First-principles data

| Compound | Space group | Functional | Remark | Net moment [μB per formula unit] |
|---|---|---|---|---|
| Na3(BF4)F2 | C2/m | r2SCAN meta-GGA | - | 0.00 |
| InBa$_2$SbSe$_5$ | Cmc2$_1$, No. 36 | r²SCAN+rVV10 | - | 0.00 |
| trigonal VWS3Se | P3m1, trigonal | DFT-LDA | - | 0.46 |
| Cr$_2$O$_3$ (chromium sesquioxide) | C2/m, No. 12 | r²SCAN+U | - | 0.00 |
| PuCaNaBr$_6$ | P$\bar{3}$1c, No. 163 | r²SCAN+U | - | 5.00 |
| PuAgTlCl$_6$ | P$\bar{3}$1c, No. 163 | r²SCAN+U | - | 0.00 |
| FeAlNAs | P3m1 | DFT-LDA | not the ground state | 3.52 |
| CrTl$_2$F$_5$ | Cmcm, No. 63 | r2SCAN meta-GGA | - | 0.00 |
| IrSi3 | P63mc | r2SCAN meta-GGA | - | 0.00 |
| Cs$_2$SiSe$_3$ | C2/m, No. 12 | DFT (PBEsol) | - | 0.00 |
| In$_2$Ti$_6$N | I4/mmm, No. 139 | r2SCAN meta-GGA | - | 2.73 |
| Co$_5$LiS$_8$ | F$\bar{4}$3m, No. 216 | r2SCAN meta-GGA | - | 2.00 |
| Ta$_2$Sn$_2$O$_3$F$_8$ | P$\bar{1}$, No. 2 | r²SCAN+rVV10 | - | 0.00 |
| LiAcTe2 | Fm-3m | r²SCAN+rVV10 | - | 0.00 |
| N$_2$H$_8$TiCl$_6$ | Fm$\bar{3}$m, No. 225 | r²SCAN+rVV10 | - | 0.00 |
| CoSr$_2$Si$_2$O$_7$ | P$\bar{4}$2$_1$m, No. 113 | HSE06 hybrid DFT | - | 0.00 |
| tetragonal Co4EuP3 | P4/mmm, tetragonal | HSE06 hybrid DFT | another spin order may be lower | 7.00 |
| Ga$_2$ZnCo$_5$MoHf | C2/m, No. 12 | r2SCAN meta-GGA | - | 0.00 |
| CuFe | P4/mmm, No. 123 | DFT (PBEsol) | - | 2.43 |
| WNbKO$_6$ | Cc, No. 9 | r²SCAN+rVV10 | - | 0.00 |
| RbNbO2 | P63/mmc | r²SCAN+rVV10 | - | 0.00 |
| AlGaO$_3$ | R32, No. 155 | HSE06 hybrid DFT | - | 0.00 |
| TiScCuS$_4$ | Imma, No. 74 | DFT (PBE) | - | 0.00 |
| NdS | Fm-3m | HSE06 hybrid DFT | other calculations of this phase find no net moment | 3.23 |